DFT results

compound & space group & functional & result \\
\hline
Al$_{2}$AsInP$_{2}$ & I$\bar{4}$m2 & HSE03 & cell volume 275.2 Å³; number of atoms in the cell 12 \\
CsNaK2I4 & P2/m & r2SCAN & unit cell volume 367.4 Å³; number of formula units Z 1 \\